Simulation summary

HfPtS4 (P1), at 6 GPa by r2SCAN0 → theoretical band gap 1.95 eV
orthorhombic Pd5Zn2Si(100) slab (Pbam, no. 55), 13.4 Å thick film by HSE06 → theoretical band gap 0.00 eV
tetragonal Zr8CuAgGa2 (P422, no. 89) by HSE06 → theoretical band gap 0.00 eV
Ta3TiV2C6 (P4mm) by HSE06 → theoretical band gap 0.00 eV
monoclinic Rb3NaAu2Sb2 (Pm, no. 6) by r2SCAN+rVV10 → theoretical band gap 1.03 eV
rhombohedral Th3AsN3 (R-3, no. 148) by HSE06 → theoretical band gap 1.00 eV
monoclinic HfZrS4 (P2/m, no. 10) by LAK → theoretical band gap 1.50 eV
AsPO4 (Cmcm) by HSE06 → theoretical band gap 5.13 eV
monoclinic Ca2MoO4F (C2/m, no. 12) by r2SCAN+U → theoretical band gap 2.34 eV
monoclinic TiTa2Te4(110) slab (C2/m, no. 12), 10.4 Å thick film by GGA-PBEsol → theoretical band gap 0.00 eV
Co2NiPd6 (C2/m) by HSE06 → theoretical band gap 0.00 eV
Ta2PdTe7 (C2/m) by r2SCAN+rVV10 → theoretical band gap 0.00 eV
K5BrCl4 (C2/m) by r2SCAN+rVV10 → theoretical band gap 5.37 eV
NaInTe2 (I4/mcm) by optB88-vdW → theoretical band gap 0.48 eV
trigonal La2YAs3 (P-3m1, no. 164) by HSE06 → theoretical band gap 0.00 eV
Ba3O2At2 (C2/m) by HSE06 → theoretical band gap 3.40 eV
orthorhombic Cs2UF6 (Immm, no. 71) by HSE06 → theoretical band gap 3.53 eV
triclinic Eu2AmMoO6 (P-1, no. 2) by HSE06 → theoretical band gap 0.00 eV
monoclinic Y2Th4SnSe12 (C2/m, no. 12) by r²SCAN → theoretical band gap 2.34 eV
triclinic Sb4Ta2O11 (P-1, no. 2), +3% biaxial strain parallel to (001), zero out-of-plane strain by r2SCANh → theoretical band gap 3.80 eV
cubic VRe (Pm-3m, no. 221) by WC → theoretical band gap 0.00 eV
PdNi2Ge4 (R-3m), +4.5% biaxial strain in the (0001) plane, other dimensions held by r²SCAN → theoretical band gap 0.00 eV
ZnBeSe2 (Pmn21) by HSEsol → theoretical band gap 3.10 eV
tetragonal FeAuI4 (I-4, no. 82) by HSE06 → theoretical band gap 1.78 eV